Computed values

According to HSE06 + SOC, conduction-band electrons in Al2Te5 (I4/m, No. 87) has a (PF/τ)_max (300 K) of 15 ×10¹⁰ W/(m K² s), a (PF/τ)_max (600 K) of 40 ×10¹⁰ W/(m K² s) and a (PF/τ)_max (900 K) of 60 ×10¹⁰ W/(m K² s). At the r²SCAN level, Li4Y3US8 (R-3m) shows a plasma frequency of 0.38 eV, a Fermi velocity vF (rms) of 1.71 ×10⁵ m/s, a resistivity–mean free path product (ρλ) of 678 ×10⁻¹⁶ Ω m², a minimum unscreened plasma frequency of 0.28 eV, a max. plasma freq. of 0.42 eV and a ρ0λ along the best axis of 542 ×10⁻¹⁶ Ω m². At the r²SCAN level, Mn5Fe5Si6 (Amm2, No. 38) shows a plasma frequency of 3.05 eV, a Fermi velocity vF (rms) of 2.99 ×10⁵ m/s, a resistivity–mean free path product (ρλ) of 20.6 ×10⁻¹⁶ Ω m², a minimum unscreened plasma frequency of 2.62 eV, a max. plasma freq. of 3.52 eV and a ρ0λ along the best axis of 15.8 ×10⁻¹⁶ Ω m². According to r²SCAN+rVV10, KAg2PuCl6 (R-3, No. 148) has a shortest Ag–Cl bond length of 2.68 angstrom, a shortest Pu–Cl bond length of 2.72 angstrom and a shortest K–Cl bond length of 3.05 angstrom. At the r²SCAN+rVV10 level, a film of SiC2N4(100) [Pn-3m] on Ca2Ge(100) [Pnma] shows a minimum distance across the interface d_min of 2.34 angstrom. At the rVV10 level, C7H7FN2S (P-1, No. 2) (at 2 GPa) shows a reciprocal of the direction-averaged inverse hole effective mass of 3.035 m_e. According to LDA, TaRh3 (P63/mmc) has a near-Fermi-level density of states (DOS, window half-width ≈ 0.2 eV) of 0.666 states/eV per atom. At the a dielectric-dependent hybrid + SOC level, the LaYO3/BaHf0.75Sn0.25O3 interface (substrate: BaHf0.75Sn0.25O3(001)) (remark: this method failed a lab check: barrier for electrons) shows a conduction band offset of BaHf0.75Sn0.25O3 with respect to LaYO3 of -1.375 eV. At the r²SCAN+U level, MgFeGeO4 (Imma, No. 74) shows a Bader partial charge averaged over Mg sites of 1.76 e, a Bader partial charge averaged over Fe sites of 1.47 e, a Bader partial charge averaged over Ge sites of 2.44 e and a Bader partial charge averaged over O sites of -1.42 e. At the r²SCAN+rVV10 level, C15H11BrO (P-1, No. 2) shows an electron band mass of 5.10 m_e. At the GGA-PBEsol level, BiGaWO6 (P312, No. 149) shows a theoretical smallest direct gap of 1.688 eV. According to r²SCAN, a neutral Th vacancy in Th2Pd (I4/mcm) has a vacancy-induced change in total magnetic moment of 0.00 μ_B. At the HSE level, SrSnAs (P21/m, No. 11) shows a theoretical energy band gap of 0.00 eV. According to r²SCAN+rVV10, CuScTe2 (P3m1) has a compression modulus of 62 GPa. At the r²SCAN level, Ni3AuZn2 (P4/mmm) shows a real part of the dielectric function at 633 nm of -8.2 and an ε″(633 nm) of 14. According to GGA-PBEsol, BaCaAu2Bi2 (P-3m1, No. 164) has a lowest zone-center optical phonon frequency (negative if imaginary) of 18.30 cm^-1. According to HSE, Fr2TcF6 (Fm-3m) has a theoretical minimum direct energy gap of 5.82 eV. According to r²SCAN, La3Ga4Al7 (C2/m, No. 12) has a DOS(EF) of 0.26 per eV per atom. According to r²SCAN+U and HSE06, ZnVO3 (P-1, No. 2) has a total (electronic + ionic) dielectric constant of 20.7. According to r²SCAN, Ca2RuSn2 (C2/m) has a DOS(EF) of 0.66 per eV per atom. At the r²SCAN+D3(BJ) level, Al2Se5 (C2/m, No. 12) (at 1.5 GPa) shows an a-axis length of 12.37 angstrom, a b-axis length of 3.747 angstrom, a unit-cell edge length c of 8.751 angstrom, a density of 4.537 g/cm^3, an average nearest-neighbor distance of 2.402 angstrom and a shortest bond length from Al to its first coordination sphere of 2.327 angstrom. According to r²SCAN with HSE06 band edges, Ti(Ta) in tetragonal double perovskite Ba2YTaO6 (in the growth that favours it most) has a formation energy with the Fermi level at midgap of -0.47 eV. At the r²SCAN+rVV10 with HSE06 band edges level, V(Te) in BaTe3 (P-421m, No. 113) (site 4e at 0.2 0.7 0.5, in the growth that favours it most) (remark: further charges may be stable) shows a formation energy with the Fermi level at midgap of 0.94 eV. According to r²SCAN+rVV10, C28H16Cd2N4O8 (P-1, No. 2) has a C45 of -3.9 GPa, a C46 of 9.3 GPa and a C56 of -10.1 GPa.